First-principles data

DFT (r2SCAN) predicts that LaBO3 (Pnma) has a D_calc of 5.30 g/cc, a formation energy ΔE_cp relative to the most competing phases of -69 meV/atom and an E_coh per atom of 7.07 eV/atom. In experiments on LaBO3 (high-temperature monoclinic, P21/m), the density is 5.06 g/cm³ (directly measured density).
r2SCAN+rVV10 predicts that triclinic TlPbCuO2 (P-1) has a D_calc of 8.72 g/cc, a formation energy ΔE_cp relative to the most competing phases of 55 meV/atom and an E_coh per atom of 3.88 eV/atom.